Simulation summary

DFT (r2SCAN) predicts that Ti2Pd9Pt (space group P4/mmm, no. 123) has an absorption cross section per particle volume (C_abs/V) for a small sphere immersed in water, 400 to 700 nm of 9.8 μm²/μm³ and an absorption cross section per particle volume (C_abs/V) for a small sphere immersed in water, 700 to 1350 nm of 2.7 μm²/μm³.
DFT (r2SCAN) predicts that Sr2ScTaO6 (space group P21/c) has a hole effective mass at 3 degrees from the crystallographic a direction of 3.3 m_e, a mh* (3° from c*) of 3.7 m_e and a hole effective mass along [010] of 3.8 m_e.
r2SCAN+rVV10 predicts that InTaS2 (space group P6_3/mmc, no. 194) has an average imaginary part of the interband relative permittivity (800–2500 nm) of 19.
hybrid DFT (HSE06) gives Cs3Li2ScF8 (space group P-3m1, no. 164) a calculated energy band gap of 8.0 eV.